Calculations on fluorite-type NbH2 (+2.4% uniaxial deformation along [001], cell otherwise fixed) with PBEsol yield a lowest optical phonon at the zone centre (negative if imaginary) of 1074 cm⁻¹, a resistivity from phonons at 300 K (in the basal plane) of 13.04 μΩ cm, a resistivity from phonons at 300 K (along c) of 11.54 μΩ cm, an electron-phonon coupling constant λ of 0.409 and an electrons' mean free path at 300 K of 6.949 nm. With PBEsol, we obtain for half-Heusler YNiBi in F-43m (+3% biaxial strain in the (001) plane, other dimensions held) a lowest optical phonon at the zone centre (negative if imaginary) of 130.8 cm⁻¹. Calculations on Li2CGe in P63/mmc, No. 194 with PBEsol yield a lowest optical phonon at the zone centre (negative if imaginary) of 31.53 cm⁻¹. Calculations on WMoC in Pmn21, No. 31 with r²SCAN yield a lowest optical phonon at the zone centre (negative if imaginary) of 119.2 cm⁻¹. With PET-OMat-S (machine-learned potential), we obtain for InNiZr2Zn in Cmmm, No. 65 a lowest optical phonon at the zone centre (negative if imaginary) of 82.05 cm⁻¹. With PBEsol, we obtain for LiNO3 in R-3c (+0.8% biaxial strain in the (0001) plane) a lowest optical phonon at the zone centre (negative if imaginary) of 128.2 cm⁻¹. Calculations on ordered Ta0.5Nb0.5N in C2, No. 5 with PET-OMat-S+D3(BJ) (machine-learned potential) yield a lowest optical phonon at the zone centre (negative if imaginary) of 165.4 cm⁻¹. Calculations on AlGa2Sc2N5 in R3m, No. 160 with SevenNet-0 (machine-learned potential) yield a lowest optical phonon at the zone centre (negative if imaginary) of 81.02 cm⁻¹. With MACE-MPA-0 (machine-learned potential), we obtain for anti-CdI2-type Ag2F (+2% axial strain in the [1-100] direction) a lowest optical phonon at the zone centre (negative if imaginary) of 78.58 cm⁻¹. Calculations on Ni3Y2S2 in R-3m with MACE-MPA-0 (machine-learned potential) yield a lowest optical phonon at the zone centre (negative if imaginary) of -87.30 cm⁻¹. Calculations on rock-salt MgS in Fm-3m, No. 225 (under biaxial strain of +2% in the (001) plane) with PBEsol yield a lowest optical phonon at the zone centre (negative if imaginary) of 197.9 cm⁻¹, a mean lattice thermal conductivity at 300 K of 12.60 W/(m K), a lattice thermal conductivity across the c axis at 300 K of 10.88 W/(m K), a lattice thermal conductivity along the c axis at 300 K of 16.06 W/(m K) and a mean lattice thermal conductivity at 300 K with a single isotope of each element of 13.07 W/(m K). Calculations on cubic spinel Zn2SiO4 with PBEsol yield a lowest optical phonon at the zone centre (negative if imaginary) of 94.61 cm⁻¹, a mean lattice thermal conductivity at 300 K of 8.646 W/(m K) and a mean lattice thermal conductivity at 300 K with a single isotope of each element of 8.828 W/(m K).